{"formula": "Pd₆InPo₂", "sg": "P4mm", "xc": "r²SCAN", "unit cell volume [Å³]": 177.2, "number of atoms in the cell": 9, "volume per atom [Å³]": 19.69}
{"formula": "C₁₀H₂₂Cl₄Cu₂N₂", "sg": "P2₁/c", "xc": "r²SCAN+rVV10", "unit cell volume [Å³]": 759.2, "number of formula units Z": 2}
{"formula": "Cr₅S₈ (chromium sulfide)", "sg": "C2/m", "xc": "r²SCAN", "unit cell volume (Z = 2) [Å³]": 512.5, "volume per atom [Å³]": 19.71}
{"formula": "In₂AsSb", "sg": "P-4m2", "xc": "r²SCAN", "unit cell volume [Å³]": 127.2, "number of atoms in the cell": 4, "volume per atom [Å³]": 31.80}